With HSE12s, we obtain for Ti4Si2CN [P-3m1] a volume of the conventional unit cell (Z = 1) of 98.24 Å³ and a volume per atom of 12.28 Å³.

Calculations on CdCl2-type NiCl2 [R-3m] with PET-OMATPES (a learned potential that was trained on r²SCAN), at its own relaxed structure and not DFT's yield a volume of the conventional unit cell (hexagonal axes, Z = 3) of 187.2 Å³.